Computed values

When BaGa$_{2}$GeS$_{6}$ [P1] is calculated with hybrid DFT (HSE06), the mean atomic volume is 24 Å³/atom. When FrHS$_{2}$O$_{7}$ [P-1] is calculated with DFT (r2SCAN), the principal component of the electric field gradient at the francium site is -7.73 ×10²¹ V/m², the η of the EFG at Fr is 0.86, the principal component of the electric field gradient at the hydrogen site is 2.34 ×10²¹ V/m², the η of the EFG at H is 0.15, the H quadrupolar coupling constant C$_{Q}$ (absolute value) is 0.162 MHz and the max. NQR freq. (H) is 0.127 MHz. We ran r2SCAN+U+rVV10 on GdBiCuO4 [I4mm] and found that its Bi quadrupolar coupling constant C$_{Q}$ (absolute value) is 113 MHz, its max. NQR freq. (Bi) is 18.9 MHz, its principal component of the electric field gradient at the copper site is -4.25 ×10²¹ V/m², its η of the EFG at Cu is 0.00, its Cu quadrupolar coupling constant C$_{Q}$ (absolute value) is 22.6 MHz and its max. NQR freq. (Cu) is 11.3 MHz. We ran hybrid DFT (HSE06) on Rb2LiCmBr6 [Fm-3m] and found that its computed smallest direct band-gap energy E$_{g}$,dir is 5.32 eV and its computed fundamental gap including spin–orbit effects is 5.03 eV.